Simulation summary

Li₃Na₅O₄ (P4̄3m) by PBEsol → unit cell volume 145.8 Å³, number of atoms in the cell 12, volume per atom 12.15 Å³
In2SnSe3 (P3m1) by r²SCAN+rVV10 → unit cell volume (6 atoms) 179.3 Å³, volume per atom 29.89 Å³
Cs₂B₂S₃O₁₃ (P2₁/c) by r²SCAN → unit cell volume (80 atoms) 1211 Å³
Cu₃Co₃Ni₅ (Cm) by EAM (force field) → volume of the unit cell 246.2 Å³, number of atoms in the cell 22, volume per atom 11.19 Å³